First-principles data

When TaW2Mo (space group F-43m) is calculated with PBEsol, the cell volume V (Z = 4) is 256.0 Å³ and the volume per atom is 16.00 Å³.
When Ti3Co20B6 (space group Fm-3m) is calculated with r2SCAN, the cell volume V is 1144 Å³, the number of atoms in the cell is 116 and the volume per atom is 9.860 Å³.
We ran r2SCAN on Sn5SiC6 (space group P31m) and found that its cell volume V (12 atoms) is 179.5 Å³ and its volume per atom is 14.96 Å³.
We ran r2SCAN on NbMoCSi (space group P3m1) and found that its cell volume V is 52.78 Å³ and its number of atoms in the cell is 4.
We ran PBEsol on HfRh3 (space group Pm-3m) and found that its cell volume V is 59.06 Å³, its number of atoms in the cell is 4 and its volume per atom is 14.77 Å³.
When SrTiO3 (space group Imma) is calculated with MACE-MPA-0 (machine-learned potential), the cell volume V is 245.0 Å³, the number of formula units Z is 4 and the volume per atom is 12.25 Å³.
When RbPSe6 (space group Pca21) is calculated with r2SCAN, the cell volume V is 979.5 Å³ and the number of formula units Z is 4.
When LaCu2GeSi (space group I4mm) is calculated with AM05, the cell volume V is 170.8 Å³ and the number of formula units Z is 2.
When Tl4Sn5S12 (space group P-1) is calculated with r2SCAN+rVV10, the cell volume V (Z = 2) is 1070 Å³.
When Na4KH5 (space group R-3m) is calculated with LDA, the cell volume V (hexagonal axes) is 418.3 Å³, the number of atoms in the cell is 30 and the volume per atom is 13.94 Å³.
We ran PBE on zinc-blende SiGe and found that its cell volume V is 175.3 Å³ and its number of formula units Z is 4.
We ran rev-vdW-DF2 on SbOI3 (space group C2/m) and found that its cell volume V is 631.8 Å³, its number of formula units Z is 4 and its volume per atom is 31.59 Å³.
When Ru2NiGe2Si (space group P3m1) is calculated with PET-OMAD-S (machine-learned potential), the cell volume V (Z = 1) is 76.94 Å³.
When Hf3Ti2Si3 (space group P63/mcm) is calculated with PBEsol, the cell volume V is 266.7 Å³ and the number of atoms in the cell is 16.
We ran r2SCAN on Co2Ge3O8 (space group C2/m) and found that its cell volume V (Z = 2) is 270.2 Å³ and its volume per atom is 10.39 Å³.
We ran MS-B86bl on GdScO2 (space group R-3m) and found that its cell volume V (hexagonal axes) is 212.0 Å³ and its number of formula units Z is 3.
When TlAl(SO4)2 (space group P-3m1) is calculated with HSE06, the cell volume V is 179.4 Å³ and the number of formula units Z is 1.
When CdIn2Se4 (space group I-42m) is calculated with PBE, the cell volume V (14 atoms) is 418.5 Å³ and the volume per atom is 29.89 Å³.
We ran r2SCAN on Y2V2Si2C (space group C2/m) and found that its cell volume V (Z = 2) is 237.7 Å³.
When MgZrPd2 (space group Fm-3m) is calculated with PET-MAD-S 1.6 (machine-learned potential), the cell volume V is 277.2 Å³ and the number of atoms in the cell is 16.
We ran HSEsol on ZrV3C4 (space group Pmmm) and found that its cell volume V (Z = 1) is 76.52 Å³.
When Mn4CoIr7 (space group C2) is calculated with PBEsol (remark: not the ground state; doubtful), the cell volume V (24 atoms) is 306.1 Å³.
When Nb10ReNi (space group I4/mmm) is calculated with HSE06, the cell volume V (Z = 2) is 406.5 Å³ and the volume per atom is 16.94 Å³.
When NbV2S5Se (space group P3m1) is calculated with rev-vdW-DF2, the cell volume V (9 atoms) is 161.3 Å³ and the volume per atom is 17.92 Å³.